Simulation summary

monoclinic SrCaCo [C2/m, #12] by r²SCAN+rVV10 => magnetic moment 0.00 μB/formula unit
tetragonal Sr₄CaFe₅O₁₅ [P4/m, #83] by DFT-r2SCAN => net moment 19.36 μB/formula unit
orthorhombic CeSi [Pnma, #62] by DFT-r2SCAN (remark: the magnetic order is undecided) => total magnetic moment 0.00 μB/formula unit
hexagonal WReSe₂Te₂ [P6̄m2, #187] by DFT-PBE => total magnetic moment per formula unit 0.00 Bohr magnetons